First-principles data

Calculations on Sc6CP2S3 in #12 with DFT (r2SCAN) yield an unscreened Drude ħω_p of 3.96 eV, a lowest unscreened intraband plasma energy over electric-field directions of 3.53 eV, a lowest plasmon frequency of 1.41 eV, an extent of the optically clear region above the plasmon energy of 0.00 eV, an α_s (opaque sample) of 61 % and a luminous transmittance T_lum for a 10 nm thin film of 50 %. With DFT (r2SCAN), we obtain for Y3ScPd4 in #47 an unscreened Drude ħω_p of 5.64 eV, a lowest unscreened intraband plasma energy over electric-field directions of 5.14 eV, a lowest plasmon frequency of 11.12 eV, a −Re(ε)/Im(ε) at a wavelength of 633 nm of 0.80, an α_s (opaque sample) of 39 % and a luminous transmittance T_lum for a 10 nm thin film of 50 %. Calculations on TaRh5In4 in #123 with DFT (r2SCAN) yield an unscreened Drude ħω_p of 4.49 eV, a lowest unscreened intraband plasma energy over electric-field directions of 4.13 eV, a lowest plasmon frequency of 12.35 eV, an α_s (opaque sample) of 43 %, a luminous transmittance T_lum for a 10 nm thin film of 27 % and a hyperbolic bandwidth of 0.00 eV. Calculations on La2Zn2In3 in #63 with DFT (r2SCAN) yield an unscreened Drude ħω_p of 2.45 eV, a lowest unscreened intraband plasma energy over electric-field directions of 1.77 eV, a lowest plasmon frequency of 11.87 eV, a −Re(ε)/Im(ε) at a wavelength of 633 nm of 0.02, an α_s (opaque sample) of 42 % and a luminous transmittance T_lum for a 10 nm thin film of 19 %. With DFT (r2SCAN), we obtain for Yb2Pd3Ga9 in #15 an unscreened Drude ħω_p of 2.83 eV, a lowest unscreened intraband plasma energy over electric-field directions of 2.64 eV, a lowest plasmon frequency of 14.59 eV, an α_s (opaque sample) of 38 %, a luminous transmittance T_lum for a 10 nm thin film of 12 % and a hyperbolic bandwidth of 0.00 eV. With DFT (r2SCAN), we obtain for Ca3InSn2 in #123 an unscreened Drude ħω_p of 5.52 eV, a lowest unscreened intraband plasma energy over electric-field directions of 3.92 eV, a lowest plasmon frequency of 11.65 eV, a −Re(ε)/Im(ε) at a wavelength of 633 nm of 1.3, an α_s (opaque sample) of 29 % and a luminous transmittance T_lum for a 10 nm thin film of 46 %. Calculations on ScPd2Au6 in #12 with DFT (r2SCAN) yield an unscreened Drude ħω_p of 5.26 eV, a lowest unscreened intraband plasma energy over electric-field directions of 4.59 eV, a −Re(ε)/Im(ε) at a wavelength of 633 nm of 0.16, an α_s (opaque sample) of 38 %, a luminous transmittance T_lum for a 10 nm thin film of 25 % and a hyperbolic bandwidth of 0.00 eV. Calculations on SrScBi in #139 with r²SCAN+rVV10 yield an unscreened Drude ħω_p of 2.12 eV, a lowest unscreened intraband plasma energy over electric-field directions of 1.02 eV, a lowest plasmon frequency of 12.11 eV, an α_s (opaque sample) of 65 %, a luminous transmittance T_lum for a 10 nm thin film of 41 % and a hyperbolic bandwidth of 0.06 eV. With DFT (r2SCAN), we obtain for ScPt5 in #12 an unscreened Drude ħω_p of 3.97 eV, a lowest unscreened intraband plasma energy over electric-field directions of 3.39 eV, a lowest plasmon frequency of 11.84 eV, a −Re(ε)/Im(ε) at a wavelength of 633 nm of 0.12, an α_s (opaque sample) of 35 % and a luminous transmittance T_lum for a 10 nm thin film of 17 %. With DFT (r2SCAN), we obtain for Sc4AuZnGa2 in R-3m an unscreened Drude ħω_p of 3.35 eV, a lowest unscreened intraband plasma energy over electric-field directions of 3.15 eV, a lowest plasmon frequency of 13.50 eV, an α_s (opaque sample) of 47 %, a luminous transmittance T_lum for a 10 nm thin film of 27 % and a hyperbolic bandwidth of 0.00 eV. Calculations on NbW5Mo2 in #139 with DFT (r2SCAN) yield an unscreened Drude ħω_p of 7.33 eV, a lowest plasmon frequency of 15.37 eV, an α_s (opaque sample) of 36 %, a luminous transmittance T_lum for a 10 nm thin film of 17 %, a hyperbolic bandwidth of 0.00 eV and a mean imaginary dielectric constant ε₂ due to interband transitions at wavelengths of 800 to 2500 nm of 27. With DFT (r2SCAN), we obtain for Pt8Te in #139 an unscreened Drude ħω_p of 4.62 eV, a lowest unscreened intraband plasma energy over electric-field directions of 4.41 eV, a lowest plasmon frequency of 23.59 eV, a −Re(ε)/Im(ε) at a wavelength of 633 nm of 0.60, an α_s (opaque sample) of 28 % and a luminous transmittance T_lum for a 10 nm thin film of 15 %.